DFT results

r²SCAN predicts that the Ca₂CrN₃ (110) surface in P1̄ (outermost layer Ca, subsurface N, from the bulk band edges) has a surface electron affinity of 0.91 eV. r²SCAN predicts that SrCuPuO₅ in C2/c has a formation energy of -2.33 eV/atom. r²SCAN+rVV10 predicts that SrYBi in I4/mmm has an Im ε_inter at ħω = 3 eV of 13 and an Im ε_inter at ħω = 5 eV of 7.7. r²SCAN gives the indium disilicate (110) surface in Fd3̄m (outermost layer a half-occupied layer of InSi, subsurface 2 O, from the bulk band edges) an E_vac − E_VBM of 6.38 eV.